## C2 Ca1 Ru2 (I4/mmm)
r2SCAN results
permittivity at 633 nm (ε1): 7.7
permittivity at 633 nm (ε2): 9.2

## Cu1 Ge1 Pt14 (Cmmm)
r2SCAN results
permittivity at 633 nm (ε1): -19
permittivity at 633 nm (ε2): 19

## Ga4 Zn5 (I4/mmm)
r2SCAN results
permittivity at 633 nm (ε1): -42
permittivity at 633 nm (ε2): 27

## CaIn2Sb (P4/mmm)
r2SCAN+rVV10 results
permittivity at 633 nm (ε1): -19
permittivity at 633 nm (ε2): 20

## YNiP2 (P4/nmm)
r2SCAN results
permittivity at 633 nm (ε1): 0.02
permittivity at 633 nm (ε2): 13

## La1 Ni9 Si3 (C2/m)
r2SCAN results
permittivity at 633 nm (ε1): -5.5
permittivity at 633 nm (ε2): 22

## AgAu4 (I4/m)
r2SCAN results
permittivity at 633 nm (ε1): -13
permittivity at 633 nm (ε2): 2.1

## PtSe2 (platinum diselenide) (Cmcm)
r2SCAN results
permittivity at 633 nm (ε1): 1.5
permittivity at 633 nm (ε2): 19

## Fe1 Mo1 V4 (P4/mmm)
r2SCAN results
permittivity at 633 nm (ε1): -1.9
permittivity at 633 nm (ε2): 30

## Au6 Ba1 Sn2 (P4/mmm)
r2SCAN results
permittivity at 633 nm (ε1): -2.1
permittivity at 633 nm (ε2): 29

## Pt7Ag3 (Amm2)
r2SCAN results
permittivity at 633 nm (ε1): -17
permittivity at 633 nm (ε2): 23

## Pt1 S3 Se2 Y6 (C2/m)
r2SCAN results
permittivity at 633 nm (ε1): -4.4
permittivity at 633 nm (ε2): 6.6

## Cu5 Mg1 Zn7 (Imm2)
r2SCAN results
permittivity at 633 nm (ε1): -28
permittivity at 633 nm (ε2): 25

## Mo5 Nb6 Rh1 (Immm)
r2SCAN results
permittivity at 633 nm (ε1): -11
permittivity at 633 nm (ε2): 32

## Sr3Pd3In8 (Immm)
r2SCAN results
permittivity at 633 nm (ε1): -4.2
permittivity at 633 nm (ε2): 23

## CoNi2Ir (P2/m)
r2SCAN results
permittivity at 633 nm (ε1): -13
permittivity at 633 nm (ε2): 28

## As1 S1 Y1 (P4/nmm)
r2SCAN results
permittivity at 633 nm (ε1): -2.3
permittivity at 633 nm (ε2): 4.2

## Hf5 Se1 Sn3 (P6_3/mcm)
r2SCAN results
permittivity at 633 nm (ε1): 6.4
permittivity at 633 nm (ε2): 19

## Ag2 Bi1 Ga2 (P4/mbm)
r2SCAN results
permittivity at 633 nm (ε1): -30
permittivity at 633 nm (ε2): 26

## TiCoRuGe (F-43m)
r2SCAN results
permittivity at 633 nm (ε1): 16
permittivity at 633 nm (ε2): 12

## Sc3 Y2 (I4/mmm)
r2SCAN results
permittivity at 633 nm (ε1): -4.2
permittivity at 633 nm (ε2): 13

## Fe1 Rh1 Ru1 Sn1 (F-43m)
r2SCAN results
permittivity at 633 nm (ε1): 8.4
permittivity at 633 nm (ε2): 27

## Au1 Ca1 Ga3 (Cmcm)
r2SCAN results
permittivity at 633 nm (ε1): -4.0
permittivity at 633 nm (ε2): 15

## Ge1 Nb3 S6 (P6_3/mcm)
r2SCAN results
permittivity at 633 nm (ε1): 17
permittivity at 633 nm (ε2): 7.4

## In1 N1 Zr3 (P4/mbm)
r2SCAN results
permittivity at 633 nm (ε1): 6.2
permittivity at 633 nm (ε2): 21

## As6 Cd2 La3 (C2/m)
r2SCAN results
permittivity at 633 nm (ε1): 9.7
permittivity at 633 nm (ε2): 8.5

## Cu1 Pd1 Zr1 (I4mm)
r2SCAN results
permittivity at 633 nm (ε1): 10
permittivity at 633 nm (ε2): 20

## Ba3 Ga4 Ir2 (C2/m)
r2SCAN results
permittivity at 633 nm (ε1): 0.64
permittivity at 633 nm (ε2): 14

## La2Ni3Ga4Al (P-4m2)
r2SCAN results
permittivity at 633 nm (ε1): -4.0
permittivity at 633 nm (ε2): 15

## Ni2 Sn2 Zn3 (P6_3/mmc)
r2SCAN results
permittivity at 633 nm (ε1): -1.9
permittivity at 633 nm (ε2): 20

## Ba1 Mg3 Rh1 (Pm-3m)
r2SCAN results
permittivity at 633 nm (ε1): 5.9
permittivity at 633 nm (ε2): 12

## Al1 Pt2 Sc4 (R-3m)
r2SCAN results
permittivity at 633 nm (ε1): 0.95
permittivity at 633 nm (ε2): 14